{"compound": "rutile germanium dioxide", "space_group": "No. 136", "method": "r2SCAN", "energy relative to the Pa3̄ phase [meV atom⁻¹]": -237.6}